Computed values

compound	symmetry	case	theory	remark	result
Cs2CuCrSe4	#70	-	r2SCAN+rVV10	-	n(Se 4p) per atom summed over filled states 4.7; centre of gravity of the occupied Se 4p states with respect to the Fermi energy -2.48 eV
AlMo4Te4Se4	#216	-	r2SCAN meta-GGA	-	site-projected magnetic moment of Mo 0.19 Bohr magnetons
amorphous In2O3–SiO2–GeO2 (34.2 mol% In2O3, 36.2 mol% SiO2, 29.5 mol% GeO2)	-	-	r2SCAN+rVV10	a learned potential made the glass	optical dielectric constant 3.42; static relative permittivity 10.7
La2AuZn16	#160	-	r2SCAN meta-GGA	-	Drude plasma frequency 3.50 eV; v_F,rms 5.24 ×10⁵ m/s; ρλ 22.9 ×10⁻¹⁶ Ω m²; minimum unscreened plasma frequency 3.39 eV; maximum plasma frequency 3.55 eV; product of resistivity and electron mean free path along the most favourable axis 21.7 ×10⁻¹⁶ Ω m²
CdGe2Cl6	#12	-	SCAN+rVV10	-	volume 24.8 A^3/atom
rhombohedral RhF3(01-12)/rhombohedral Ga2O3(01-12) heterointerface	-	-	r2SCAN+rVV10 with HSE06 band edges	-	hole barrier from RhF3 into Ga2O3 0.996 eV; electron barrier from Ga2O3 into RhF3 -0.435 eV
C15 MgCu2(100)/orthorhombic Pd3S(110)	-	-	r2SCAN+rVV10	-	work per unit area to separate the interface into two free surfaces 3.22 J/m^2; shortest nearest-neighbor distance across the interface 2.21 Å; contact potential difference V_CPD -0.71 eV
Li3Cu3Ta2S8	#23	-	r2SCAN meta-GGA	-	electron effective mass 2.80 m_e
AlBP2	#160	at p = 8 GPa	PBE0	-	calculated VBM–CBM gap 1.69 eV
ordered Na0.5Cs0.5SrCl3	#146	-	HSE06+BSE	-	E_b^exc of the direct-exciton ground state 0.881 eV; refractive index n at 589 nm with electron-hole interaction 1.725
orthorhombic ScAlN2(010) [wurtzite (10-10)]/orthorhombic ZnSiN2(010), coincidence cell 2	-	-	r2SCAN+rVV10	-	work per unit area to separate the interface into two free surfaces 2.35 J/m^2; shortest nearest-neighbor distance across the interface 1.80 Å; interface dipole Δ -2.24 eV
Lu6IrBr10	#2	-	r2SCAN+rVV10	-	total spin moment M_spin with spin–orbit coupling (SOC) 0.94 μB per formula unit